Simulation summary

Q: What does PBEsol give for MgCdSSe (P3m1, no. 156)?
A: The cell volume V (4 atoms) is 101.3 Å³.

Task: estimate the r2SCAN result for InBr2 (indium(II) bromide) (I41/a, no. 88).
Answer: cell volume V (Z = 8) 862.8 Å³ and volume per atom 35.95 Å³

Q: What does r2SCAN give for BeAm2Si2O7 (P-421m, no. 113)?
A: The unit cell volume (24 atoms) is 303.4 Å³ and the volume per atom is 12.64 Å³.

Task: estimate the SevenNet-0 (machine-learned potential) result for NaCdPS4 (I-4, no. 82).
Answer: conventional cell volume 383.4 Å³ and number of atoms in the cell 14

Q: What does PBEsol give for Ga3Y4BN8 (P3m1, no. 156)?
A: The cell volume (16 atoms) is 223.8 Å³ and the volume per atom is 13.99 Å³.

Task: estimate the mBEEF result for HfW2N3 (P21/m, no. 11).
Answer: unit cell volume (12 atoms) 124.9 Å³

Task: estimate the r2SCAN result for Hf3Sb2O9 (C2, no. 5).
Answer: volume of the unit cell (28 atoms) 341.9 Å³ and volume per atom 12.21 Å³

Q: What does r2SCAN+rVV10 give for AuInTe4 (C2/m)?
A: The unit cell volume (Z = 2) is 346.0 Å³ and the volume per atom is 28.83 Å³.

Task: estimate the HSE06 result for Zr4Pd5In (P4/mmm, no. 123).
Answer: unit-cell volume (Z = 1) 185.3 Å³

Q: What does r2SCAN give for Ba2Mg6PbSi2 (Cm, no. 8)?
A: The conventional cell volume (44 atoms) is 1203 Å³ and the volume per atom is 27.35 Å³.

Task: estimate the r2SCAN result for orthorhombic TiNiSi.
Answer: cell volume V (Z = 4) 155.5 Å³

Q: What does HSEsol give for IrTi4Al5 (P4/mmm, no. 123)?
A: The cell volume V (Z = 1) is 153.2 Å³.

Task: estimate the MACE-MPA-0+D3(BJ) (machine-learned potential) result for MgCdGa4O8 (F-43m).
Answer: unit cell volume (56 atoms) 623.2 Å³

Q: What does GAM give for In4AlAs2Sb3 (Cm)?
A: The volume of the conventional unit cell is 674.7 Å³ and the number of atoms in the cell is 20.

Q: What does PBEsol give for IrPdNi2Si4 (Pm, no. 6)?
A: The cell volume V (Z = 1) is 104.8 Å³ and the volume per atom is 13.10 Å³.

Task: estimate the r2SCAN result for HfIr2Pt (P4/mmm).
Answer: unit-cell volume 62.00 Å³ and number of atoms in the cell 4